{"formula": "Li2YAcTe4", "sg": "#10", "xc": "r2SCAN+rVV10 shifted to the HSE06 gap", "calculated onset energy in excess of the band gap Eg [eV]": 0.90, "lowest photon energy with direct absorption coefficient α_dir ≥ 10 μm⁻¹ [eV]": 2.76, "direct absorption coefficient at 589 nm [per μm]": 0.085, "ideal PCE at 0.5 μm absorber thickness (direct transitions only) [%]": 8.1}
{"formula": "La3Rh3Ga8", "sg": "#71", "xc": "r²SCAN", "calculated band-gap energy [eV]": 0.00}
{"formula": "SrBiO3", "sg": "R-3", "xc": "r²SCAN", "static dielectric constant κ": 41.7}
{"formula": "Na2CuScF7", "sg": "#62", "xc": "r²SCAN", "average on-site force constant of Na [N/m]": 52, "average on-site force constant of Cu [N/m]": 249, "average on-site force constant of Sc [N/m]": 292, "average on-site force constant of F [N/m]": 108}
{"formula": "non-crystalline Se70Ga30", "xc": "r2SCAN+rVV10", "remark": "a learned potential made the glass", "dens. [g/cm^3]": 4.59}
{"formula": "CsIF6", "sg": "#148", "case": "point defect O(F), substituted fraction x = 1/18", "xc": "GGA-PBEsol", "d_avg (doped site to nearest atom) [Å]": 1.784, "per-atom volume change ΔV/V0 [%]": -1.369}
{"formula": "Cu4AgSb", "sg": "F-43m", "xc": "r²SCAN", "real part ε1 of the complex permittivity for 633 nm light": -18, "absorptive part ε2 of the complex permittivity for 633 nm light": 20}
{"formula": "CaMg3Nb5", "sg": "P4/nmm", "xc": "r²SCAN", "cell volume per atom [Å^3/atom]": 21.5}